Calculated properties

Calculations on Ac2BiIrO8 (space group P-1) with r²SCAN yield a vibrational contribution to the entropy at 50 K of 31 J/(mol K), a vibrational contribution to the entropy at 100 K of 88 J/(mol K), a vibrational contribution to the entropy at 200 K of 194 J/(mol K), a vibrational contribution to the entropy at 298 K of 282 J/(mol K), a vibrational contribution to the entropy at 600 K of 467 J/(mol K) and a vibrational contribution to the entropy at 1000 K of 613 J/(mol K).
Calculations on F2OSi (space group P2_1) with r2SCAN+rVV10 yield a vibrational contribution to the entropy at 50 K of 12.4 J/(mol K), a vibrational contribution to the entropy at 100 K of 30.4 J/(mol K), a vibrational contribution to the entropy at 200 K of 60.8 J/(mol K), a vibrational contribution to the entropy at 298 K of 84.8 J/(mol K), a vibrational contribution to the entropy at 600 K of 139.2 J/(mol K) and a vibrational contribution to the entropy at 1000 K of 185.6 J/(mol K).
In the lab, V2O4 (P21/c) shows a standard entropy of 103.53 J/(mol K) (single crystal, 298.15 K). Calculations on VO2 (vanadium dioxide) (space group I4/m) with r2SCAN+U yield a vibrational contribution to the entropy at 50 K of 1.5 J/(mol K), a vibrational contribution to the entropy at 100 K of 8.1 J/(mol K), a vibrational contribution to the entropy at 200 K of 27.0 J/(mol K), a vibrational contribution to the entropy at 298 K of 45.9 J/(mol K), a vibrational contribution to the entropy at 600 K of 89.4 J/(mol K) and a vibrational contribution to the entropy at 1000 K of 125.4 J/(mol K).
With r2SCAN+rVV10, we obtain for Ag2AsBa2P (space group P-6m2) a vibrational contribution to the entropy at 50 K of 40.8 J/(mol K), a vibrational contribution to the entropy at 100 K of 108.0 J/(mol K), a vibrational contribution to the entropy at 200 K of 198.0 J/(mol K), a vibrational contribution to the entropy at 298 K of 255.0 J/(mol K), a vibrational contribution to the entropy at 600 K of 358.2 J/(mol K) and a vibrational contribution to the entropy at 1000 K of 433.8 J/(mol K).